Simulation summary

[SevenNet-l3i5+D3(BJ) (machine-learned potential)] GaInSe2 [R3m]: volume of the conventional unit cell (hexagonal axes, 12 atoms) = 322.5 Å³, volume per atom = 26.88 Å³
[r2SCAN+rVV10] BCu2GaSe4 [I-4]: volume of the conventional unit cell (16 atoms) = 304.8 Å³
[r²SCAN] K2BaMgAs2 [Pmc21]: cell volume V (Z = 2) = 367.7 Å³
[MACE-MPA-0 (machine-learned potential)] GeSi3 [R3m]: unit cell volume (hexagonal axes) = 253.0 Å³, number of formula units Z = 3
[r²SCAN] BiCl6KMn [P312]: volume of the unit cell (9 atoms) = 273.6 Å³, volume per atom = 30.40 Å³
[r²SCAN] C2GeSbTi4 [P-6m2]: volume of the unit cell (8 atoms) = 112.8 Å³, volume per atom = 14.10 Å³
[PBE+D3] wurtzite TeZn [P63mc]: unit-cell volume = 113.2 Å³, number of atoms in the cell = 4
[GGA-PBEsol] AtFr [Pm-3m]: unit cell volume = 102.0 Å³, number of atoms in the cell = 2
[GGA-PBE] K2AuAlI6 [P4/mmm]: volume of the conventional unit cell (Z = 1) = 394.5 Å³
[r2SCAN-L] AuNi4Zr [F-43m]: cell volume V (Z = 4) = 316.8 Å³, volume per atom = 13.20 Å³
[r²SCAN] Bi2Li3Sm [P-3m1]: unit cell volume (Z = 1) = 139.6 Å³, volume per atom = 23.26 Å³
[r²SCAN] B2Th [P6/mmm]: unit cell volume = 40.83 Å³, number of formula units Z = 1, volume per atom = 13.61 Å³
[DFT-LDA] CrLi2O3 [C2/m] (remark: not the ground state): conventional cell volume = 187.1 Å³, number of formula units Z = 4, volume per atom = 7.797 Å³
[SevenNet-0 (machine-learned potential)] CdCl6Rh [R-3]: conventional cell volume (hexagonal axes, 24 atoms) = 579.5 Å³
[GGA-PBEsol] Ag2LiSb2Yb [P-3m1]: volume of the unit cell = 127.6 Å³, number of atoms in the cell = 6
[PET-MAD-S 1.6 (machine-learned potential)] Pb2SSe [R-3m]: unit cell volume (hexagonal axes, 12 atoms) = 337.5 Å³